Computed values

r2SCAN+rVV10 run on amorphous Si66B34 oxynitride with 60% N (remark: a learned potential made the glass) finished: constant-volume specific heat (harmonic approximation, 100 K) = 0.201 J/(g K), constant-volume specific heat (harmonic approximation, 150 K) = 0.356 J/(g K), constant-volume specific heat (harmonic approximation, 200 K) = 0.499 J/(g K), constant-volume specific heat (harmonic approximation, 250 K) = 0.628 J/(g K), constant-volume specific heat (harmonic approximation, 300 K) = 0.739 J/(g K), constant-volume specific heat (harmonic approximation, 400 K) = 0.914 J/(g K)
PBEsol+DMFT run on rhombohedral Al₄Cu₂Ti (No. 166) finished: maximum long-time d-shell magnetic moment in the paramagnetic phase = 0.199 Bohr magnetons, maximum short-time (τ = 0) d-shell moment = 1.711 Bohr magnetons, QP mass enhancement = 1.143
DFT (LDA) run on orthorhombic Nb₂TiHfGe₂ (No. 42) finished: density of states N(E) averaged over approximately E_F ± 0.4 eV = 0.561 states/eV per atom
hybrid DFT (HSE06) run on orthorhombic C₁₀H₄S₄ (No. 20) finished: calculated bandgap = 3.99 eV
r2SCAN shifted to the HSE06 gap run on monoclinic Ir₂VNbGe₂ (No. 6) finished: calculated onset–gap separation (E_onset − E_gap) = 0.71 eV, photon energy hν at the 10 per micron onset of direct absorption = 2.11 eV, direct absorption coefficient at 589 nm = 9.8 per μm, ideal PCE at 0.5 μm absorber thickness (direct transitions only) = 15.8 %
DFT (LDA) run on hexagonal V₂CGe (No. 194) finished: cell volume per atom = 11.3 Å³ per atom
DFT (r2SCAN) run on monoclinic Zn₂Pd₄Sr₃ (No. 12) finished: imaginary dielectric function ε_2 (interband only) at 3 eV = 8.2, imaginary dielectric function ε_2 (interband only) at 5 eV = 3.4
DFT (r2SCAN) run on tetragonal Bi₂EuO₄Cl (No. 123), at 600 K finished: median group speed of heat-carrying modes in the direction of best heat conduction = 2.0 km/s, median phonon lifetime (heat-carrying modes, κ_max direction) = 5.3 ps
DFT (r2SCAN) run on orthorhombic RuCoCr₂ (No. 47) finished: 3d-projected electron count per Cr site in the occupied bands = 5.0, occupied Cr 3d band center relative to the Fermi level = -2.41 eV, 3d-projected electron count per Co site in the occupied bands = 7.6, occupied Co 3d band center relative to the Fermi level = -2.80 eV, 4d-projected electron count per Ru site in the occupied bands = 7.4, occupied Ru 4d band center relative to the Fermi level = -3.15 eV
DFT (r2SCAN) run on monoclinic RuLi₃O₄ (No. 13) finished: K_0 = 100 GPa
PET-OMAD-S (machine-learned potential) run on Ag2HgGeS4 (I-42m), -1% biaxial strain in the (001) plane finished: cell volume per atom = 22.3 Å³ per atom
r2SCAN+D3(BJ)-ATM run on tetragonal InTi₃ (No. 139) finished: cell volume per atom = 17.8 Å³ per atom
r2SCAN with HSE06 band edges run on Aurivillius-phase Nb₂Bi₂SrO₉ (No. 36), chromium dopant on a niobium site (Cr_Nb) finished: zero-phonon line energy E_ZPL for capture of a hole by the defect with charge -1 = 1.85 eV, d_FC (hole capture, initial charge state -1) = 0.90 eV, average phonon energy ⟨ħω⟩ for hole trapping at a defect of charge -1 = 62 meV, lower bound on the Huang–Rhys factor S for hole capture in charge state -1 = 14.4, ΔE_b (classical, nonradiative hole capture, q = -1) = 0.26 eV, peak emission energy E_em for hole capture at charge -1 (if radiative) = 0.96 eV
r2SCAN shifted to the HSE06 gap run on orthorhombic MgSrF₄ (No. 36) finished: refractive index n_a at 589 nm = 1.44, index of refraction along b at a wavelength of 589 nm = 1.43, n (E ∥ c, λ = 589 nm) = 1.44
r2SCAN+SOC run on hexagonal Sn₂Rh₃Ba (No. 191) (remark: doubtful: the k-mesh, or the interpolation on it, may be too coarse) finished: density of states N(E) averaged over approximately E_F ± 0.2 eV = 0.311 states/eV per atom
DFT (r2SCAN) run on hexagonal Zr₆Si₂P (No. 189) finished: V_zz(Si) = 2.28 ×10²¹ V/m², EFG asymmetry parameter η at the Si site = 0.00, V_zz(P) = -2.24 ×10²¹ V/m², EFG asymmetry parameter η at the P site = 0.00
DFT (r2SCAN) run on Pt2InAl (Pmmm) finished: Fermi-level density of states = 0.26 per eV per atom
Boltzmann equation in r2SCAN run on monoclinic Ga₂Ag₂Se₃S (No. 5) finished: coherence fraction κ_C/(κ_P + κ_C) at 300 K from r2SCAN BTE calculations = 24.90 %, κ_L,max/κ_L,min at 300 K (r2SCAN, BTE) = 1.22, lowest directional κ_L at 300 K (r2SCAN, phonon BTE) = 0.45 W/(m·K), average phonon linewidth-to-frequency ratio at 300 K from the Boltzmann transport equation with r2SCAN = 5.13 %, average κ_L at 300 K (BTE, r2SCAN) = 0.51 W/(m·K)
DFT (r2SCAN) run on Ni5RhCu2 (Immm) finished: d ln M/d ln V = 0.75, bulk modulus (K) = 209 GPa
DFT (LDA) run on Ag3CuRu2 (Amm2), +0.75% biaxial strain in the (001) plane finished: magnetic moment = 0.00 Bohr magnetons per atom
DFT (r2SCAN) run on Ca2Rh2Tl3 (C2/m) finished: unscreened plasma frequency = 3.43 eV, root mean square (RMS) electron velocity on the Fermi surface = 5.28 ×10⁵ m/s, figure of merit ρ_0λ = 23.9 ×10⁻¹⁶ Ω m², ħω_p,min = 2.65 eV, Drude plasma energy (maximum over directions) = 4.14 eV, ρ × λ (best axis) = 16.6 ×10⁻¹⁶ Ω m²
DFT (LDA) run on face-centered cubic Au, +3% biaxial strain in the (111) plane finished: density of states N(E) averaged over approximately E_F ± 0.2 eV = 0.283 states/eV per atom, avg. Fermi velocity v_F = 13.47 10⁵ m/s, direction-averaged Drude plasma frequency = 8.926 eV, unscreened plasma energy in the basal plane = 8.870 eV, ω_p ∥ c = 9.037 eV, ρ_0λ averaged over transport directions = 8.420 10⁻¹⁶ Ω m²; vs experiment: unstrained Au (Fm-3m): plasma energy 9.03 eV, plasma energy 9.01 eV (unscreened Drude value), plasma energy 8.9 eV (Drude fit with constant interband permittivity)
r2SCAN+rVV10 run on orthorhombic C₅H₅NO₅S (No. 19) finished: electron DOS mass m_de = 14 m_0, effective density of states for electrons at T = 300 K = 1.3e+21 cm⁻³, spacing of the two lowest CBs = 0.00 eV, hole effective mass = 6.2 m_0, density of states effective mass of holes = 4.8 m_0, 300 K effective density of valence-band states N_V = 2.7e+20 cm⁻³
DFT (LDA) run on hexagonal PbTe (No. 194), started as NiAs type finished: elastic tensor component C44 = 41.87 GPa, ν (Hill average) = 0.300, longitudinal sound velocity v_l (polycrystalline) = 2.972 km/s, transverse acoustic velocity v_T in polycrystalline form = 1.589 km/s, elastic Debye temperature θ_D = 165.2 K; vs experiment: PbTe (Fm-3m): Debye temperature 130 K (calorimetric, average over 20-260 K); PbTe (NaCl type, Fm-3m): transverse speed of sound 1600 m/s, or 1.6 km/s; PbTe (rock salt, Fm-3m): Poisson's ratio 0.28 (ultrasonic sound velocity); PbTe (rock-salt, Fm-3m): longitudinal speed of sound 2910 m/s (ultrasonic)
DFT (r2SCAN) run on tetragonal NbMgGe (No. 129) finished: bare intraband plasma frequency ħω_p = 4.03 eV, minimum principal-axis bare plasma energy ħω_p,min = 1.67 eV, energy of the lowest plasmon mode = 16.94 eV, solar absorptance α_s (opaque) = 52 %, daylight transmission at 10 nm thickness = 21 %, spectral width of the hyperbolic regime = 0.37 eV
r2SCAN+rVV10 with HSE06 band edges run on rhombohedral ZrHf₃S₈ (No. 166), niobium dopant on a hafnium site (Nb_Hf), in the growth that favours it most finished: energy of formation for net charge +1 with the electron chemical potential at the VBM = -0.33 eV, energy of formation for net charge 0 with the electron chemical potential at the VBM = 0.74 eV, energy of formation for net charge -1 with the electron chemical potential at the VBM = 2.31 eV, energy of formation for net charge -2 with the electron chemical potential at the VBM = 4.18 eV, energy of formation for net charge -3 with the electron chemical potential at the VBM = 6.68 eV
DFT (r2SCAN) run on tetragonal GaSrN (No. 129) finished: cell parameter a = 3.809 angstrom, cell length c = 7.755 angstrom, ρ = 5.057 g/cc, mean nearest-neighbor separation = 2.105 angstrom, shortest interatomic contact = 1.846 angstrom
DFT (r2SCAN) run on tetragonal Sn₂CuLi₂ (No. 141), (101)-oriented surface, 8.6 Å film finished: surface energy σ = 0.75 J m-2
DFT (r2SCAN) run on Ba2Ga5Al3 (P-4m2) finished: avg. Bader charge (Ba) = 1.19 e, avg. Bader charge (Ga) = -0.57 e, avg. Bader charge (Al) = 0.16 e
AMSET (on r2SCAN's bands) run on chalcopyrite AlGaN₂, wavelength: 193, thickness: 2000, diameter: 80, bias: 5, gap: HSE06, bands: semilocal finished: electron mobility (μ_e) in the PD = 1029.9 cm²/(V s), hole mobility in the photodiode = 68.1 cm²/(V s)
DFT (r2SCAN) run on monoclinic BiPd₂Mg₈ (No. 12) finished: cell volume per atom = 21.0 Å³ per atom
DFT (r2SCAN) run on orthorhombic Ga₃RhBa₄ (No. 25) finished: unscreened plasma frequency = 2.06 eV, root mean square (RMS) electron velocity on the Fermi surface = 2.69 ×10⁵ m/s, figure of merit ρ_0λ = 34.4 ×10⁻¹⁶ Ω m², ħω_p,min = 1.37 eV, Drude plasma energy (maximum over directions) = 2.57 eV, ρ × λ (best axis) = 25.6 ×10⁻¹⁶ Ω m²